formula, space group, method, VBM offset between the two spin channels [eV], spin splitting between the conduction band edges [eV]
WInSr2O6, P21/c, r2SCAN+U, 2.47, 0.43
CH8CuN2O5P2, C2/c, r2SCAN+rVV10, 0.55, 2.99
UNa3F7, Cm, r2SCAN+U, 3.49, 0.90
PuRaCl6, R-3, r2SCAN+U, 0.31, 1.06
Prussian blue analogue CsMnCrC6N6, -, r²SCAN, 1.72, 1.71
Ca2CuRuO6, P21/c, r2SCAN+U, 0.73, 0.72
Sr2KF6, Immm, r²SCAN, 0.00, 6.15
CdMn2TiO6, R3, r2SCAN+U, 1.47, 1.13
CaCr2S4, Imma, r²SCAN, 0.13, 0.13
UTlNaF6, P-31c, r2SCAN+U, 2.61, 0.59
RaCm2Si2S8, Cc, r2SCAN+rVV10, 0.11, 0.37
C18H18N8NiO2, P-1, r2SCAN+rVV10, 0.38, 0.02
Rb3PuCl6, P21/c, r2SCAN+U, 1.94, 1.68
PuURb2O6, Fm-3m, r2SCAN+U, 0.80, 0.22
P3TeO9, Cc, r²SCAN, 1.56, 1.57
Fr2KMnF6, I4/mmm, r2SCAN+U, 1.89, 2.08
Ag2TcF6, P42/mnm, r²SCAN, 0.32, 0.29
UCl3·7H2O, P-1, r2SCAN+rVV10, 4.27, 0.06
C6H12Cl2CuN4O4, P21/c, r2SCAN+rVV10, 0.37, 2.31
C20H22CuO4, P-1, r2SCAN+rVV10, 0.10, 0.53
Ce2SrO4, Pnma, r2SCAN+U, 3.08, 0.16
C26H28CoN4O12, P-1, r2SCAN+rVV10, 0.36, 0.03
AmFrF6, R-3, r²SCAN, 1.17, 1.59